Calculations on tetragonal SrRhPtGa₂ [#129] with DFT (r2SCAN) yield a states at the Fermi level of 0.39 per eV per atom.

Calculations on tetragonal Sc₅Zn₄Al [#123] with DFT (r2SCAN) yield a states at the Fermi level per eV per atom of its element (Sc 3d) of 1.05, a states at the Fermi level per eV per atom of its element (Zn 3d) of 0.020 and a states at the Fermi level per eV per atom of its element (Al 3p) of 0.17.

With DFT (r2SCAN), we obtain for monoclinic ZnB₃O₄(OH)₃ [#14] an energy above hull of 1 meV/atom, a cohesive energy of 5.34 eV/atom and a density of 2.88 g/cm³.

Calculations on monoclinic Rb₆Sn₅I₆F₁₀ [#12] with r2SCAN+rVV10 yield an elastic constant (C44) of 6.3 GPa, an elastic constant (C55) of 10.4 GPa, an elastic constant (C66) of 10.6 GPa, an elastic constant (C15) of -8.6 GPa, an elastic constant (C25) of -0.5 GPa and an elastic constant (C35) of 0.8 GPa.